Within DFT-r2SCAN, CdSn4S2Se3 (R3m) is found to have an electron band mass of 0.94 m_0.